WAmRaKO₆ [F4̄3m, no. 216] by r2SCAN -> energy above the convex hull 19 meV/atom, cohesive energy of the solid 5.72 eV/atom, crystallographic density Dx 8.48 g/cm^3, formation energy with SOC -2.774 eV/atom
alpha-cristobalite GeO2 [P41212] by r2SCAN -> largest electro-optic tensor element rij 0.28 pm/V, (n³r)_max 1.31 pm/V, largest electro-optic n³r normalised to the permittivity along the field 0.23 pm/V
AlMn₃B₄ [Pmmm, no. 47] by r2SCAN -> modulus of elasticity in shear 143 GPa, Young's modulus E 326 GPa, Poisson's ratio 0.14, crystallographic density Dx 5.47 g/cm^3, modulus of hydrostatic compression 139 GPa, universal anisotropy index A^U 0.69
Sr2PbO4 [Pbam] by r2SCAN -> modulus of elasticity in shear 50 GPa, Young's modulus E 128 GPa
Ca2PdO4 [Pbam], Cl on O's site, site 4g at 0.21 0.05 0 by r2SCAN with HSE06 band edges -> zero-phonon energy for hole capture at a centre of charge 0 1.48 eV, Franck–Condon relaxation energy on hole trapping by the 0 charge state 0.69 eV, mean phonon energy ħω for hole capture at q = 0 43 meV, Huang–Rhys factor (lower bound) for hole capture in the 0 charge state 16.1, classical nonradiative hole-trapping barrier (defect charge 0 before capture) 0.23 eV, luminescence peak if a centre of charge 0 captures a hole radiatively 0.80 eV
GdY15O24 [C2] by r2SCAN and HSE06 (remark: signs depend on the cell's orientation) -> piezoelectric strain tensor component d14 0.0 pC/N, piezoelectric strain tensor component d16 0.1 pC/N, piezoelectric strain tensor component d21 0.0 pC/N, piezoelectric strain tensor component d22 0.1 pC/N, piezoelectric strain tensor component d23 0.0 pC/N, piezoelectric strain tensor component d25 0.0 pC/N
amorphous HfO₂, Cuᵢ by HSE06 (remark: this method missed its lab check; a learned potential made the glass; often inside a band) -> standard deviation of the site distribution of vertical levels for the +2 to +3 transition, referenced to the valence band top 0.15 eV
AmCe₄N₅ [I4/mmm, no. 139] by r2SCAN -> mean Ce Bader volume 18.0 Å^3, mean Am Bader volume 18.7 Å^3, mean N Bader volume 14.4 Å^3
Mn4VFeSn2N2 [I4/mmm], on the lattice of Mn4VFeGe2N2 by PBEsol+DMFT -> max. long-lived d moment (PM state) 1.144 μ_B, largest instantaneous d-shell moment m_inst 2.212 μ_B, QP mass enhancement 2.697
double perovskite TiCoPr₂O₆ by r2SCAN+U -> effective electron mass in the b direction 2.1 m_e, electron m* at 3° relative to the a–b plane normal 7.4 m_e, electron effective mass in a direction tilted 3 degrees from the a axis 19 m_e
Zn₆ScMg₂ [P6/mmm, no. 191] by BEEF-vdW -> mean density of states in a window of roughly ±0.2 eV centred on EF 0.514 states/eV per atom
Y2WO6 [P212121], interstitial H by HSE06 -> charge-state transition level (1+/0) referenced to the VBM 3.95 eV, charge-state transition level (1+/0) under the CBM 1.04 eV, charge-state transition level (0/1-) referenced to the VBM 4.72 eV, charge-state transition level (0/1-) under the CBM 0.27 eV
CuNi(101̄0) [P6₃/mmc, no. 194], 6.4 Å thick film by LDA -> work function 5.25 eV
TaMnRh2 [P4/mmm] by PBEsol -> elastic stiffness coefficient c12 158.2 GPa, elastic stiffness coefficient c13 202.8 GPa, elastic stiffness coefficient c33 420.9 GPa, elastic stiffness coefficient c44 156.5 GPa, maximum site-projected spin moment 2.351 μ_B, Poisson's ratio (Voigt–Reuss–Hill average) 0.283
C₅H₆N₂NiO₆ [P1̄, no. 2] by r2SCAN+U+rVV10 -> electron density-of-states effective mass 4.1 m_e, electron effective density of states (Nc) at room temperature 2.1e+20 cm⁻³, E(next same-spin CB) − E(lowest CB) 0.30 eV, ΔE from CBM to opposite-spin CBM 0.03 eV, effective mass of a hole (m*h) 1.9 m_e, valence-band density-of-states effective mass 4.3 m_e
La3Ni2Au4 [C2/m] by r2SCAN -> hyperbolic spectral bandwidth Δ(ħω) 0.00 eV, mean interband ε″ (800–2500 nm) 32